CuAl3As2Se2 in P-4m2, (001) surface, ending in half a plane of Cu over Se by r²SCAN => Cu surface-atom displacement along the outward normal, referenced to the slab center -1.21 Å
CoN in F-43m by r²SCAN => ρ_calc 6.30 g/cm³, E_hull (compound itself excluded from the hull) 119 meV per atom, cohesive energy 4.65 eV/atom, DOS at EF 0.47 per eV per atom
ScHf2Al2 in P4/mbm by r²SCAN => total spin moment (SOC included) 0.36 μB per formula unit
skippenite (Bi2TeSe2) in R-3m, Te 3d5/2 core level by HSE => core-level binding energy referenced to the VBM 568.64 eV
Ba3TiSn2O9 in P-3m1 by r²SCAN => mean polar LO phonon energy 69 meV
ZnMnO3 in R-3 by r2SCAN+U => volume 9.8 A^3/atom
platinum dinitride (PtN2) in Pa-3, at T = 300 K by r²SCAN => Λ_median of heat-carrying phonons 630 nm, median group velocity of heat-carrying phonons 3.7 km s⁻¹, τ_median of heat-conducting phonons 130 ps
CdGa4As4Se in R3m, C on As's site, site 3a at 0 0 0.85 by r2SCAN with HSE06 band edges => (−1/0) thermodynamic transition level above the valence band edge 0.04 eV, (−1/0) thermodynamic transition level below the conduction band edge 1.07 eV
Ba(O2)F3 in P-1 by r2SCAN+rVV10 => shortest O–O distance 1.16 Å, shortest O–F bond length 1.85 Å, shortest Ba–F bond length 2.57 Å
Co3MnO8 in P6_3mc by r2SCAN+U shifted to the HSE06 gap => theoretical optical absorption onset relative to Eg 0.07 eV, absorption threshold for vertical transitions at α = 10 μm⁻¹ 2.87 eV, linear absorption coefficient (direct transitions, 589 nm) 0.00 per μm, maximum theoretical PV efficiency for a 0.5-micrometer-thick absorber (direct absorption only) 11.8 %
Mg2NiPd in P4/mmm by r²SCAN => magnitude of e²qQ/h at the Ni site 3.60 MHz, highest zero-field quadrupole resonance frequency of the Ni nuclei 1.80 MHz, EFG tensor eigenvalue Vzz for Pd 3.51 ×10²¹ V/m², palladium electric field gradient (EFG) asymmetry parameter 0.00, magnitude of e²qQ/h at the Pd site 56.0 MHz, highest zero-field quadrupole resonance frequency of the Pd nuclei 16.8 MHz
WOs3 in P63/mmc by r²SCAN => DOS at EF with SOC 0.85 per eV per atom, cohesive energy Ec including the spin-orbit interaction 7.80 eV/atom
Fm-3m Ir2P(110) on R-3m Ba3V2O8(01-12) by r2SCAN+rVV10 with HSE06 band edges (remark: this method failed a lab check: a barrier's change between two metals on one substrate) => electron barrier height 1.75 eV, hole barrier height 3.60 eV
interfacial boron impurity on silicon lattice sites, TiSi(101) on Si(001), sheet concentration of 1.69×10¹⁴ atoms/cm² by r²SCAN (remark: a lone dopant may differ; an idealized interface; this method failed its lab check) => relative energy when substituting for Si in the bulk-like region of Si (main interface site = 0) 0.70 eV, E(Si site, 7th Si atomic layer) − E(main interface site) 0.59 eV, energy change on moving the impurity from the main interface site to a substitutional site in the third atomic layer of Si 0.36 eV, E(Si site, 2nd atomic layer of Si) − E(main interface site) 0.18 eV, total energy with the impurity replacing Si in the first atomic layer of Si minus that with it at the main interface site 0.00 eV, solute energy relative to the main interface site (substituted for Si, second atomic layer on the TiSi side) 0.27 eV
GaP2O6F in C2/c by r²SCAN => avg. Bader vol. (Ga) 6.9 Å3, avg. Bader vol. (P) 2.8 Å3, avg. Bader vol. (O) 15.6 Å3, avg. Bader vol. (F) 17.1 Å3
NbTaGe in P4/nmm by vdW-DF2 (remark: doubtful: it includes the strain energy of another functional's geometry) => formation energy per atom -0.02 eV/atom
ordered Ga0.5Al0.5O in R-3m, at T = 300 K by r²SCAN (remark: These force constants put the top of the spectrum at 736 cm⁻¹, where frozen waves give 822, so the fit is doubtful) => median vg (heat carriers, lowest-κ direction) 4.1 km s⁻¹, median phonon lifetime (heat-carrying modes, minimum-κ direction) 46 ps
Mn2Pt2O7 in Fd-3m by r2SCAN+U => B0 184 GPa
Ca2SnSe4 in Cmmm by r²SCAN => mh* (harmonic average over directions) 0.428 m_0, median optical transition energy 5.418 eV
Ta5VCo10 in Immm, +3% biaxial strain in the (001) plane, other dimensions held by GGA-PBEsol => average DOS within approximately ±0.4 eV of the Fermi level 0.996 states/eV per atom, DOS spin polarization near EF 4.97 %, largest local magnetic moment (spin contribution) 0.729 μ_B, mean biaxial stress (tension positive) 14.55 GPa
CaMg2Bi2 in P-3m1 by HSE => theoretical Eg 1.07 eV
Rb2K3InI6 in C2/m by r2SCAN+rVV10 => valence-band hole effective mass at an angle of 23° to c 1.9 m_0, m*h (10° off [101]) 3.5 m_0, b-axis hole effective mass 4.2 m_0
Co2BiSbO6 in R-3 by TASK => average DOS within approximately ±0.2 eV of the Fermi level 0.666 states/eV per atom, DOS spin polarization near EF -100 %, largest local magnetic moment (spin contribution) 2.669 μ_B
MnPd6Sb2 in C2/m by r²SCAN => B0 139 GPa